orthorhombic CaInICl$_2$ [Cmc2$_1$] by PBEsol → longitudinal speed of sound in a polycrystal 2.672 km/s, transverse speed of sound in a polycrystal 1.520 km/s, elastic Debye temperature 160.3 K
tetragonal FeMnAl$_2$ [P4/mmm] by PBEsol → longitudinal speed of sound in a polycrystal 7.332 km/s, transverse speed of sound in a polycrystal 4.284 km/s, elastic Debye temperature 617.3 K
cubic CrAg$_3$ [Pm$\bar{3}$m] by PET-OMat-S (machine-learned potential) → longitudinal speed of sound in a polycrystal 3.663 km/s, transverse speed of sound in a polycrystal 1.819 km/s, elastic Debye temperature 233.8 K
rock-salt PbSe [Fm-3m] by r²SCAN → longitudinal speed of sound in a polycrystal 3.358 km/s, transverse speed of sound in a polycrystal 1.914 km/s, elastic Debye temperature 205.0 K [experimental value: longitudinal speed of sound = 3.22 km/s (NaCl type), transverse speed of sound = 1760 m/s (NaCl type), Debye temperature = 138 K (200 K, calorimetric)]
rock-salt silver monochloride by r²SCAN → longitudinal speed of sound in a polycrystal 3.323 km/s, transverse speed of sound in a polycrystal 1.195 km/s, elastic Debye temperature 145.9 K [experimental value: longitudinal speed of sound = 3.114 km/s (rock salt, 295 K, Hill average of single-crystal elastic constants, ultrasonic pulse), transverse speed of sound = 1.194 km/s (rock salt, 295 K, Hill average of single-crystal elastic constants, ultrasonic pulse), Debye temperature = 183 K (298 K, calorimetric, room temperature fit)]
cubic Ba$_2$ZnSn [Fm$\bar{3}$m] by MACE-MPA-0+D3(BJ) (machine-learned potential) → longitudinal speed of sound in a polycrystal 3.122 km/s, transverse speed of sound in a polycrystal 1.830 km/s, elastic Debye temperature 184.6 K
cubic TiNb$_2$Sn [F$\bar{4}$3m] by MACE-MPA-0 (machine-learned potential) → longitudinal speed of sound in a polycrystal 5.057 km/s, transverse speed of sound in a polycrystal 2.073 km/s, elastic Debye temperature 266.3 K